Q: What does GFN1-xTB (tight binding) give for ZrSi4C5 (R3m)?
A: The hole mass (harmonic mean over directions) is 1.292 m_e.

Q: What does GLLB-SC give for Hf₂SnBaO₆ (Pmm2, #25) (remark: doubtful)?
A: The hole mass (harmonic mean over directions) is 2.201 m_e.

Task: estimate the RPBE result for ZrAl₂BaO₆ (R32, #155).
Answer: hole mass (harmonic mean over directions) 1.112 m_e

Task: estimate the GLLB-SC result for Ti₂ZrHfS₈ (Pm, #6) ((001) biaxial strain, ε = -3.6%).
Answer: hole mass (harmonic mean over directions) 0.346 m_e